Computed values

Sr3Cu3(PO4)4(100) (space group C2/c), terminated by O over Sr, from the bulk band edges by HSE06 => surface electron affinity 2.9 eV
La4RhAl12 (space group Im-3m) by r2SCAN => density of electronic states at ε_F 0.32 per eV per atom
Cs3(SeO4)2 (space group C2) by HSE06 => largest absolute integrated magnetization in any O atomic sphere 0.39 μ_B
Tl2Ag2PtO6 (space group C2/m) by r2SCAN shifted to the HSE06 gap => index of refraction at 589 nm for light polarized 13° from the c-axis 2.42, RI at 589 nm (vibration direction 11° from a) 2.76, refractive index along the b axis at 589 nm 2.79